Simulation summary

Calculations on 193Ir Mössbauer spectroscopy of IrRhZrHf in F-43m with r2SCAN yield an Ir Mössbauer isomer shift with respect to iridium metal of 1.99 mm/s and a Mössbauer quadrupole splitting of iridium of 0.00 mm/s.
Calculations on 193Ir Mössbauer spectroscopy of Ir2MgLa2 in C2/c with r2SCAN yield an Ir Mössbauer isomer shift with respect to iridium metal of 1.83 mm/s.
Calculations on 193Ir Mössbauer spectroscopy of Pd4IrSc5 in P4/mmm with r2SCAN yield an Ir Mössbauer isomer shift with respect to iridium metal of 1.37 mm/s.
Calculations on 193Ir Mössbauer spectroscopy of Ga3IrCo2 in P4/mmm with r2SCAN yield an Ir Mössbauer isomer shift with respect to iridium metal of -1.06 mm/s.
Calculations on 193Ir Mössbauer spectroscopy of IrInO4 in P2/c with r2SCAN yield an Ir Mössbauer isomer shift with respect to iridium metal of -0.24 mm/s.
Calculations on 193Ir Mössbauer spectroscopy of Ir2Ta4N in Fd-3m with r2SCAN yield an Ir Mössbauer isomer shift with respect to iridium metal of 1.58 mm/s.
With r2SCAN, we obtain for 193Ir Mössbauer spectroscopy of AuIrLa3 in Pnma an Ir Mössbauer isomer shift with respect to iridium metal of 3.55 mm/s.
Calculations on 193Ir Mössbauer spectroscopy of IrSr3KO6 in R-3c with r2SCAN yield an Ir Mössbauer isomer shift with respect to iridium metal of -0.05 mm/s.
Calculations on the 193Ir Mössbauer spectrum of NdIrIn2 in Cmcm with r2SCAN yield an Ir Mössbauer isomer shift with respect to iridium metal of 0.24 mm/s.
With r2SCAN, we obtain for 193Ir Mössbauer spectroscopy of Pd3IrY4 in Pmm2 an Ir Mössbauer isomer shift with respect to iridium metal of 2.11 mm/s.
With r2SCAN, we obtain for the 193Ir Mössbauer spectrum of Ca2IrInC in P4/mmm an Ir Mössbauer isomer shift with respect to iridium metal of 1.18 mm/s.
Calculations on 193Ir Mössbauer spectroscopy of IrRh2CoLa6 in R3 with r2SCAN yield an Ir Mössbauer isomer shift with respect to iridium metal of 3.34 mm/s.
Calculations on the 193Ir Mössbauer spectrum of Nb2IrSi2 in P4/mbm with r2SCAN yield an Ir Mössbauer isomer shift with respect to iridium metal of 0.06 mm/s.
With r2SCAN, we obtain for 193Ir Mössbauer spectroscopy of Zn3Ir2Zr3 in P-62m an Ir Mössbauer isomer shift with respect to iridium metal of 2.34 mm/s.
With r2SCAN, we obtain for 193Ir Mössbauer spectroscopy of Ga4CuIrSr2 in Amm2 an Ir Mössbauer isomer shift with respect to iridium metal of 0.50 mm/s.
With r2SCAN, we obtain for 193Ir Mössbauer spectroscopy of Ir4Cr3V in I4/mmm an Ir Mössbauer isomer shift with respect to iridium metal of 1.17 mm/s.